Computed values

We ran r²SCAN+U+rVV10 on bismuth nickel hafnium oxide (Bi$_2$NiHfO$_6$) [R3, rhombohedral] and found that its crystallographic density D$_x$ is 9.47 g/cc and its energy relative to the most stable decomposition products is 63 meV per atom.

We ran r2SCAN on Na$_8$SnSi$_6$O$_{18}$ [R$\bar{3}$m, rhombohedral] and found that its mean Bader basin volume V$_{Bader}$ of Na is 8.2 Å^3, its mean Bader basin volume V$_{Bader}$ of Sn is 9.7 Å^3, its mean Bader basin volume V$_{Bader}$ of Si is 2.8 Å^3 and its mean Bader basin volume V$_{Bader}$ of O is 16.8 Å^3.